Calculated properties

Q: What does PBE give for WNb2CN2 in P-6m2?
A: The density of states within about 0.2 eV of the Fermi energy is 0.274 states/eV per atom.

Q: What does HSE06 give for ScRhO₃ in No. 161?
A: The computed minimum direct energy gap is 3.10 eV.